First-principles data

Crystal & Symmetry & Case & Theory & Remark & Result \\
\hline
TlWAsO$_{6}$ & Ima2 & - & r2SCAN+SOC & - & spin splitting of the valence band 5 meV; VB spin-splitting coefficient α 0.11 eV Å; conduction band spin-splitting energy 16 meV; spin-splitting coefficient α$_{CB}$ 0.20 eV Å \\
NpB$_{2}$C & R$\bar{3}$m & - & r2SCAN & - & product of resistivity and electron mean free path along the least favourable axis 63.9 ×10⁻¹⁶ Ω m² \\
LiScPuCl$_{6}$ & P$\bar{3}$1c & - & r2SCAN+rVV10 & - & magnetisation μ$_{0M}$ 0.32 T; spin polarisation P(E$_{F}$) 100 % \\
Zr2GeSi & P21/m & - & r2SCAN & metallic, and in good metals electrons carry most of the heat & B/G 1.61; longitudinal acoustic velocity 6.31 km s⁻¹; transverse speed of sound 3.68 km s⁻¹; average sound speed v$_{avg}$ 4.08 km s⁻¹; Debye temperature θ$_{D}$ 462 K; minimum lattice thermal conductivity 1.1 W/m-K \\
C$_{4}$H$_{7}$ClN$_{2}$Na$_{2}$O$_{4}$S & Imma & N vacancy defect (Vac$_{N}$) & DD-RSH-CAM & - & (+/0) CTL above the VBM 2.22 eV; (+/0) CTL below the CBM 3.48 eV; (0/-) CTL above the VBM 3.91 eV; (0/-) CTL below the CBM 1.79 eV \\
O3-NaScO$_{2}$ & - & conduction electrons & r2SCAN+SOC & - & thermoelectric power at room temperature and a carrier density of 1e+18 cm⁻³ -624 uV/K; thermoelectric power at room temperature and a carrier density of 1e+19 cm⁻³ -426 uV/K; thermoelectric power at room temperature and a carrier density of 1e+20 cm⁻³ -234 uV/K; thermoelectric power at room temperature and a carrier density of 1e+21 cm⁻³ -82 uV/K \\
β-cristobalite SiO$_{2}$ & I$\bar{4}$2d & (110) biaxial strain, ε$_{∥}$ = +4.5%, ε$_{⊥}$ = 0 & HSE06 & doubtful & softest optical mode frequency at q = 0 (negative if unstable) 75.95 cm^-1 \\
IrPS & P2$_{1}$3 & +2.4% uniaxial strain parallel to [001] & PBEsol & - & softest optical mode frequency at q = 0 (negative if unstable) 135.0 cm^-1 \\